Calculated properties

According to SCAN, CuSe<sub>3</sub>Br (#53) has a conventional cell volume (Z = 4) of 519.2 Å³ and a volume per atom of 25.96 Å³.